Calculated properties

PBEsol+DMFT gives Hf4NbS8Te2 [P3m1, no. 156] (uniaxially strained by +2% along [11-20]) a Sommerfeld constant of 12.62 mJ/(mol K²).
PBEsol+DMFT predicts that LaCoIr [Imma] has a Sommerfeld constant of 8.646 mJ/(mol K²).
r2SCAN gives SrNiAl2 [Cmcm, no. 63] an energy above hull (E_hull) of 22 meV atom⁻¹, a cohesive energy E_c of 3.85 eV atom⁻¹, a density of states at the Fermi level of 0.49 per eV per atom, a γ_band of 4.60 mJ/(mol K²) and a mass density of 3.99 g/cm³.
r2SCAN predicts that RhIrIn4 [P4/mmm, no. 123] has an energy above hull (E_hull) of 33 meV atom⁻¹, a cohesive energy E_c of 4.02 eV atom⁻¹, a density of states at the Fermi level of 0.44 per eV per atom, a γ_band of 6.24 mJ/(mol K²), a mass density of 9.82 g/cm³ and an E_form (SOC) of -0.325 eV atom⁻¹.